Calculated properties

At the r²SCAN+rVV10 with HSE06 band edges level, P63/mmc TaS2(0001) on Fm-3m SrTe(100) (remark: this method failed a lab check: a barrier's change between two metals on one substrate) shows an n-type barrier height of 2.17 eV and a p-type barrier height of 0.03 eV.

According to r²SCAN+rVV10 with HSE06 band edges, P21/c MoO2(010) on R-3c TeO3(0001) (remark: this method failed a lab check: a barrier's change between two metals on one substrate) has an n-type barrier height of -0.29 eV and a p-type barrier height of 3.44 eV.

According to r²SCAN+rVV10 with HSE06 band edges, the zirconium diboride (0001) [P6/mmm]/zirconium(IV) nitride (100) [Pnma] interface (remark: this method failed a lab check: a barrier's change between two metals on one substrate) has an n-type barrier height of 0.55 eV and a p-type barrier height of 1.41 eV.

According to r²SCAN with HSE06 band edges, the interface between Sc3CoC4 and zinc oxide (0001) (remark: this method failed its lab check) has an n-type barrier height of -0.09 eV and a p-type barrier height of 2.59 eV.

According to r²SCAN+rVV10 with HSE06 band edges, Cu3Au (111) on top of strontium fluoride (111) has an n-type barrier height of 3.68 eV.

At the r²SCAN+rVV10 with HSE06 band edges level, the gold (111) [Fm-3m]/zirconia (210) [Pca21] interface (remark: this method failed a lab check: a barrier's change between two metals on one substrate) shows an n-type barrier height of 2.61 eV and a p-type barrier height of 2.89 eV. In experiments on Au on ZrO2, the Schottky barrier for electrons is 3.5 eV (ALD film on (100) Si, internal photoemission).

At the hybrid DFT (HSE06) level, P in place of Si at the interface of NiSi(101) on Si(111) (1.95×10¹⁴ per cm²) (remark: an idealized interface; the same calculation in r2SCAN failed its lab check) shows an n-type Schottky barrier height of 0.58 eV and a valence-band Schottky barrier of 0.58 eV.

At the r²SCAN with HSE06 band edges level, Hf3Si2 on Si(111), with segregated B (remark: this method failed its lab check) shows an n-type barrier height of 0.40 eV and a p-type barrier height of 0.72 eV.